{"formula": "Zn2HgMgSe4", "sg": "P-4m2, No. 115", "xc": "GLLB-SC", "conduction-band effective mass [m_0]": 0.12}
{"formula": "YZrSn2", "sg": "Pm", "xc": "r2SCAN+SOC", "density of electronic states g(E) within roughly 0.4 eV on either side of the Fermi level [states/eV per atom]": 0.422}
{"formula": "WIr2Zn2", "sg": "Cmmm", "xc": "r²SCAN", "interband ε_2 at 0.5 eV": 32, "interband ε_2 at 0.75 eV": 24, "interband ε_2 at 1 eV": 22, "interband ε_2 at 1.25 eV": 30, "interband ε_2 at 1.5 eV": 34, "interband ε_2 at 2 eV": 28}
{"formula": "baddeleyite (zirconia)", "case": "defect pair of a Mg substitutional on Zr and a Mg substitutional on Zr", "xc": "PBE0", "association energy (positive if bound) for Mg_Zr^2- + Mg_Zr^0 ⇌ (Mg_Zr–Mg_Zr)^2- [eV]": 0.58, "association energy (positive if bound) for Mg_Zr^2- + Mg_Zr^2- ⇌ (Mg_Zr–Mg_Zr)^4- [eV]": -0.60}
{"formula": "germanium monoxide", "sg": "Pmn2_1, No. 31", "xc": "HSE", "computed minimum direct energy gap [eV]": 2.54, "computed electronic band gap E_g with SOC included [eV]": 1.61}
{"formula": "zinc diphosphide", "sg": "Pna2_1, No. 33", "xc": "r²SCAN", "vibrational frequency with the highest IR intensity [cm⁻¹]": 241, "integrated molar absorption coefficient of the strongest IR band [km/mol]": 52.6, "sum of infrared (IR) band intensities [km/mol]": 223, "maximum polar LO phonon wavenumber [cm⁻¹]": 474}
{"formula": "Ni2AsS2", "sg": "P6_3/mmc, No. 194", "xc": "r2SCAN+rVV10", "unsigned quadrupole coupling constant (QCC) of As [MHz]": 86.7, "position of the highest-frequency peak in the arsenic NQR spectrum [MHz]": 43.3, "principal component of the electric field gradient at the sulfur site [×10²¹ V/m²]": -0.14, "η_Q(S)": 0.00, "unsigned quadrupole coupling constant (QCC) of S [MHz]": 0.228, "position of the highest-frequency peak in the sulfur NQR spectrum [MHz]": 0.114}
{"formula": "rubidium niobate", "sg": "P4mm, No. 99", "case": "H at an interstitial site, at the allowed chemical potentials that minimize its formation energy", "xc": "r2SCAN with HSE06 band edges", "formation energy with the Fermi level at midgap [eV]": 0.01}